DFT results

orthorhombic Ru2Si3, interstitial phosphorus by r²SCAN => V(host + one P atom) − V(host) 9.0 Å³, Δμ_tot of the cell upon incorporation of a single P atom 0.00 Bohr magnetons